With DFT (r2SCAN), we obtain for Ag2Cr2GeS6 [C2/m] (at 300 K) a phonon thermal conductivity of 4.7 W m⁻¹ K⁻¹, a lattice thermal conductivity κ_pure of isotopically pure material of 4.7 W m⁻¹ K⁻¹, a lattice thermal conductivity κL for 100 nm grains of 3.6 W m⁻¹ K⁻¹, a phonon thermal diffusivity of 2.6 mm²/s, an isochoric volumetric heat capacity of 1.78 MJ/(m³ K) and a heat-capacity-weighted phonon–phonon linewidth in per cent of frequency of 6.1.

With r2SCAN+rVV10, we obtain for alpha-platinum dioxide [P-3m1] (at 600 K) a lattice contribution to the thermal conductivity parallel to a of 180 W m⁻¹ K⁻¹, a lattice thermal conductivity κl in the b direction of 180 W m⁻¹ K⁻¹ and a κL along c of 3.2 W m⁻¹ K⁻¹.

Calculations on wadeite-type O9Rb2Si3Ti (at 600 K) with DFT (r2SCAN) yield a lattice contribution to the thermal conductivity parallel to a of 1.6 W m⁻¹ K⁻¹, a lattice thermal conductivity κl in the b direction of 1.6 W m⁻¹ K⁻¹ and a κL along c of 2.2 W m⁻¹ K⁻¹.

Calculations on monoclinic AsCrSe4 [C2/m] (at 300 K) with r2SCAN+rVV10 (remark: metallic, and in good metals electrons carry most of the heat; the lattice part leaves out scattering by electrons, so may be too high) yield a phonon thermal conductivity of 6.1 W m⁻¹ K⁻¹, a lattice thermal conductivity κ_pure of isotopically pure material of 6.2 W m⁻¹ K⁻¹, a lattice thermal conductivity κL for 100 nm grains of 4.4 W m⁻¹ K⁻¹, a phonon thermal diffusivity of 3.4 mm²/s, an isochoric volumetric heat capacity of 1.80 MJ/(m³ K) and a heat-capacity-weighted phonon–phonon linewidth in per cent of frequency of 1.2.

With r2SCAN+U, we obtain for orthorhombic CrO4W [Cmmm] (at 600 K) a phonon thermal conductivity of 17 W m⁻¹ K⁻¹, a lattice thermal conductivity κ_pure of isotopically pure material of 17 W m⁻¹ K⁻¹, a lattice thermal conductivity κL for 100 nm grains of 11 W m⁻¹ K⁻¹, a phonon thermal diffusivity of 4.8 mm²/s, an isochoric volumetric heat capacity of 3.53 MJ/(m³ K) and a heat-capacity-weighted phonon–phonon linewidth in per cent of frequency of 2.2.

With DFT (r2SCAN), we obtain for Y2InSbO7 [Imma] (at 300 K) a phonon thermal conductivity of 2.7 W m⁻¹ K⁻¹, a lattice thermal conductivity κ_pure of isotopically pure material of 2.7 W m⁻¹ K⁻¹, a lattice thermal conductivity κL for 100 nm grains of 2.0 W m⁻¹ K⁻¹, a phonon thermal diffusivity of 1.1 mm²/s, an isochoric volumetric heat capacity of 2.51 MJ/(m³ K) and a heat-capacity-weighted phonon–phonon linewidth in per cent of frequency of 5.9.

With r2SCAN+rVV10, we obtain for matlockite-type barium fluorobromide [P4/nmm] (at 600 K) a phonon thermal conductivity of 1.4 W m⁻¹ K⁻¹, a lattice thermal conductivity κ_pure of isotopically pure material of 1.4 W m⁻¹ K⁻¹, a lattice thermal conductivity κL for 100 nm grains of 1.2 W m⁻¹ K⁻¹, a phonon thermal diffusivity of 0.86 mm²/s, an isochoric volumetric heat capacity of 1.64 MJ/(m³ K) and a heat-capacity-weighted phonon–phonon linewidth in per cent of frequency of 5.0.

Calculations on beta-bismuth arsenate (at 300 K) with DFT (r2SCAN) yield a lattice contribution to the thermal conductivity parallel to a of 2.9 W m⁻¹ K⁻¹, a lattice thermal conductivity κl in the b direction of 2.9 W m⁻¹ K⁻¹ and a κL along c of 2.0 W m⁻¹ K⁻¹.